When NdRh2Ge2 (I4/mmm) is calculated with r²SCAN, the E_above_hull is 0.0 meV per atom, the electronic density of states at the Fermi level N(EF) is 0.54 per eV per atom, the unrenormalised electronic heat capacity coefficient is 6.30 mJ/(mol K²) and the mass density is 9.11 g/cm^3.
When scheelite SrWO4 (I41/a) is calculated with r²SCAN, the average atomic volume at 300 K is 14.87 Å^3/atom, the theoretical density at a temperature of 300 K is 6.25 g/cm^3, the static-lattice bulk modulus is 73 GPa, the bulk modulus of elasticity at 0 K is 71 GPa, the bulk modulus of elasticity at 300 K is 69 GPa and the Cp at 300 K is 115.8 J/(mol K). Experimentally, it has a density of 6.372 g/cm³ (tetragonal, X-ray), a bulk modulus of 64 GPa and a heat capacity of 31.413 cal/(mol K) (298 K).
When Ta2Co2GaSb (I-42d) is calculated with r2SCAN+rVV10, quasi-harmonic to first order, at constant pressure, with the electrons' part, if any, the constant-pressure heat capacity Cp at 300 K computed with the r2SCAN functional is 139.2 J/(mol K).
We ran r2SCAN+rVV10 on BiSrY (I4/mmm) and found that its E_above_hull is 24 meV per atom, its cohesive energy is 3.82 eV atom⁻¹, its electronic density of states at the Fermi level N(EF) is 0.54 per eV per atom, its unrenormalised electronic heat capacity coefficient is 3.78 mJ/(mol K²), its mass density is 6.17 g/cm^3 and its energy of formation including the spin-orbit interaction is -0.852 eV atom⁻¹.